| Crystal | Theory | Remark | Result |
|---|---|---|---|
| PtTa on a-ZrO2 | DFT-r2SCAN | a learned potential made the glass | vacuum WF of the gate electrode with the dielectric removed 4.30 eV; work of separation W_sep without relaxation 3.19 J/m² |
| MoTa on a-HfSiO4 | DFT-r2SCAN | a learned potential made the glass | vacuum WF of the gate electrode with the dielectric removed 3.881 eV; work of separation W_sep without relaxation 2.138 J/m² |
| Mo3Ca on a-HfO2 | DFT-r2SCAN | a learned potential made the glass | vacuum WF of the gate electrode with the dielectric removed 2.842 eV; work of separation W_sep without relaxation 2.627 J/m² |
| Hf3Ta on a-ZrO2 | DFT-r2SCAN | a learned potential made the glass | vacuum WF of the gate electrode with the dielectric removed 3.55 eV; work of separation W_sep without relaxation 4.70 J/m² |
| Sr on a-HfO2 | DFT-r2SCAN | a learned potential made the glass | vacuum WF of the gate electrode with the dielectric removed 2.54 eV |
| crystalline NiRu on a-Al2O3, interfacial oxygen 2 nm⁻² | DFT-r2SCAN | a learned potential made the glass | vacuum WF of the gate electrode with the dielectric removed 5.534 eV; work of separation W_sep without relaxation 1.670 J/m² |
| crystalline Nb3Al on amorphous HfO2 with 4.5 O/nm² between them | DFT-r2SCAN | a learned potential made the glass | vacuum WF of the gate electrode with the dielectric removed 4.676 eV; work of separation W_sep without relaxation 2.918 J/m² |
| crystalline CdNb on a-ZrO2, interfacial oxygen 4.5 nm⁻² | DFT-r2SCAN | a learned potential made the glass | vacuum WF of the gate electrode with the dielectric removed 4.587 eV; work of separation W_sep without relaxation 3.189 J/m² |